Computed values

crystal	space group	functional	result
As1 Sb1 Zn4	P4mm	GGA-PBE	unit-cell volume 118.5 Å³; number of formula units Z 1
Be2 Hg1 Pb1 Te4	P3m1	PET-MAD-S 1.6 (machine-learned potential)	unit-cell volume 242.9 Å³; number of atoms in the cell 8
Co1 Ni5 Pd2	Immm	r²SCAN	cell volume V (Z = 2) 190.4 Å³; volume per atom 11.90 Å³
Y2Pd5Ga	I4mm	r²SCAN	conventional cell volume (Z = 2) 286.1 Å³; volume per atom 17.88 Å³
V3Ta5	P4/mmm	r²SCAN	cell volume V 130.8 Å³; number of formula units Z 1
VIBr2	C2/c	r2SCAN+rVV10	volume of the unit cell (16 atoms) 487.7 Å³
Co4 Ge4 Ti3 Zr1	Cm	HSE	unit cell volume 338.0 Å³; number of formula units Z 2
Au1 In3 Pd2	P4/mmm	GGA-PBEsol	cell volume (Z = 1) 107.6 Å³; volume per atom 17.93 Å³
Ca3Mg3Ag5Au	Cm	PET-OMat-S (machine-learned potential)	volume of the conventional unit cell (Z = 2) 552.6 Å³
Sr2NiO2Cl2	I4/mmm	r2SCAN+U	cell volume V 249.1 Å³; number of atoms in the cell 14
Ni3 Pd1 S4	P-43m	SOGGA	unit-cell volume 121.8 Å³; number of formula units Z 1
Ge1 O6 Ta1 Y1	P42nm	OFR2	cell volume V (18 atoms) 211.9 Å³
Os1 V4 W1	Cmmm	BEEF-vdW	unit cell volume 166.5 Å³; number of atoms in the cell 12; volume per atom 13.88 Å³
C4H12I6O4Ta2	P-1	vdW-DF2	conventional cell volume (Z = 1) 523.8 Å³
CrNi4	I4/m	r²SCAN	unit-cell volume 104.8 Å³; number of atoms in the cell 10; volume per atom 10.48 Å³
Be1 Cd3 S4	Pmn21	HSE	unit cell volume (Z = 2) 353.4 Å³
tetragonal BiOCl	P4/nmm	GGA-PBE	unit cell volume (6 atoms) 125.0 Å³
TiSi	Cmmm	GGA-PBEsol	volume of the unit cell (Z = 2) 56.72 Å³; volume per atom 14.18 Å³
Mn	Fm-3m	rev-vdW-DF2	cell volume (4 atoms) 42.75 Å³
Al2 Se2 Te1	Cmc21	optB88-vdW	cell volume V (Z = 4) 516.6 Å³; volume per atom 25.83 Å³
Ba2 Cd1 Zn1	P4/mmm	GGA-PBEsol	cell volume 135.7 Å³; number of formula units Z 1
potassium cuprate(III)	Cmcm	r2SCAN+U	volume of the unit cell (Z = 4) 276.2 Å³
Mg1 Nb1 Ni2	Fm-3m	HSE	unit cell volume (16 atoms) 220.9 Å³
Au3 Sb1	P-6m2	PET-OMat-S (machine-learned potential)	conventional cell volume 81.14 Å³; number of atoms in the cell 4; volume per atom 20.28 Å³